DFT results

formula & symmetry & method & result \\
\hline
TiVAg & I4/mmm & DFT-r2SCAN & Ti 3d orbital occupancy per atom 3.0; centroid of the occupied Ti 3d PDOS (E$_F$ = 0) -1.33 eV; V 3d orbital occupancy per atom 4.0; centroid of the occupied V 3d PDOS (E$_F$ = 0) -1.38 eV; Ag 4d orbital occupancy per atom 9.8; centroid of the occupied Ag 4d PDOS (E$_F$ = 0) -4.98 eV \\
CeCdAsO & P4/nmm & DFT-r2SCAN & As 4s orbital occupancy per atom 1.7; occupied As 4s band center relative to the valence band maximum -11.24 eV; As 4p orbital occupancy per atom 4.3; occupied As 4p band center relative to the valence band maximum -2.96 eV; O 2p orbital occupancy per atom 4.7; occupied O 2p band center relative to the valence band maximum -4.61 eV \\